## Fe3Ni2N [P4132]
r2SCAN+rVV10 results
cell volume V (24 atoms): 242.2 Å³

## tetragonal MoPt2Ag [P4/mmm, #123]
MACE-MPA-0 (machine-learned potential) results
conventional cell volume: 64.50 Å³
number of formula units Z: 1